At the r2SCAN meta-GGA level, rhombohedral Hf2CrAl3 (R-3m, No. 166) (remark: metallic, and in good metals electrons carry most of the heat) shows a bulk over shear modulus of 1.25, a longitudinal sound speed of 5.67 km/s, a transverse sound speed of 3.52 km/s, a mean sound speed of 3.88 km/s, a Debye temperature of 449 K and a minimum lattice thermal conductivity of 1.1 W/(m K).
According to r2SCAN+rVV10, trigonal Ni2SeS3 (P-3m1, No. 164) (remark: metallic, and in good metals electrons carry most of the heat) has a bulk over shear modulus of 1.93, a longitudinal sound speed of 4.53 km/s, a transverse sound speed of 2.51 km/s, a mean sound speed of 2.79 km/s, a Debye temperature of 329 K and a minimum lattice thermal conductivity of 0.83 W/(m K).